Simulation summary

Task: estimate the hybrid DFT (HSE06) result for orthorhombic K2BC3F [Pmm2].
Answer: atomic volume 13.9 Å³/atom